Computed values

Compound & Functional & Result \\
\hline
I4/mcm CoSn2(101) on R-3m MgCN2(01-12) & r2SCAN+rVV10 & closest atomic contact across the interface 2.80 angstrom; interface dipole potential 0.36 eV \\
Cmcm AgCuS(010) on F-43m GaAs(100) & r2SCAN+rVV10 & closest atomic contact across the interface 2.32 angstrom \\
Pna21 MgSiN2(100) with an I41md TaP(001) overlayer & r2SCAN+rVV10 & closest atomic contact across the interface 2.00 angstrom \\
P41212 SiO2(001) with a Fd-3m YPt2(100) overlayer & r2SCAN+rVV10 & closest atomic contact across the interface 2.13 angstrom \\